- Cd₅SnSTeSe₄ (No. 8): DFT (r2SCAN) density of states within about 0.4 eV of the Fermi energy 0.086 states/eV per atom
- CaTi2Ir2 (I4/mmm), neutral Ca-on-Ti antisite, 25-atom cell, from the pure elements: DFT (PBEsol) energy of formation 1.9 eV
- Cu₂CdGeSe₂S₂ (No. 42), magnesium-for-copper substitution: hybrid DFT (HSE06) transition level ε(+/0) measured from the VBM 1.21 eV, donor ionization energy (+/0) 0.01 eV
- Mg₂Pb₂SnSe₅ (No. 139), 4 GPa: hybrid DFT (HSE06) computed energy band gap 0.4 eV
- C₁₄H₃₈N₄NiO₁₀ (No. 2): r²SCAN+rVV10 formation energy -0.5 eV per atom
- Y₄InTe₂ (No. 63): r²SCAN+rVV10 CIE L* 70, a* -4, CIELAB b* 7, CIE 1976 a,b chroma 8
- ordered Sr₀.₅Ca₀.₅OHCl (No. 156): DFT (r2SCAN) distance to the convex hull 13 meV per atom, cohesion energy 4.44 eV per atom, volumetric mass density 2.81 g cm⁻³
- CaRhB₄ (No. 65): DFT (r2SCAN) ρλ along the worst axis 35.0 ×10⁻¹⁶ Ω m²